Computed values

tetragonal TiGeO4 (#113) was studied in G₀W₀@r2SCAN, where its computed band gap by G0W0 equals 3.51 eV.